First-principles data

- Br5ClCs2U [#107]: r2SCAN+U normalized first moment of the occupied Br 4p projected density of states about the VBM -1.92 eV, number of electrons in occupied 3p states per Cl atom 5.4, normalized first moment of the occupied Cl 3p projected density of states about the VBM -2.61 eV
- Br2CeSe2 [#2]: r2SCAN+rVV10 normalized first moment of the occupied Br 4p projected density of states about the VBM -2.54 eV